DFT results

1. GdV6Sn6 (P6/mmm), 155Gd Mössbauer spectrum: DFT (r2SCAN) isomer shift against a source in SmPd3 (Gd) 0.55 mm/s, quadrupole coupling (Gd) 1.13 mm/s, field gradient Vzz (Gd) 2.57 ×10²¹ V/m², field gradient's asymmetry (Gd) 0.12
2. GdThTe4 (Imm2), 155Gd Mössbauer spectrum: r2SCAN+rVV10 isomer shift against a source in SmPd3 (Gd) 0.61 mm/s, quadrupole coupling (Gd) 2.00 mm/s, field gradient Vzz (Gd) 4.55 ×10²¹ V/m², field gradient's asymmetry (Gd) 0.49
3. GdCmS3 (Pnma), 155Gd Mössbauer spectrum: DFT (r2SCAN) isomer shift against a source in SmPd3 (Gd) 0.54 mm/s, quadrupole coupling (Gd) -3.05 mm/s, field gradient Vzz (Gd) -6.94 ×10²¹ V/m², field gradient's asymmetry (Gd) 0.50
4. CF2GdKO3 (Fddd), Mössbauer hyperfine parameters of 155Gd: DFT (r2SCAN) isomer shift against a source in SmPd3 (Gd) 0.60 mm/s, quadrupole coupling (Gd) -4.46 mm/s, field gradient Vzz (Gd) -10.1 ×10²¹ V/m², field gradient's asymmetry (Gd) 0.95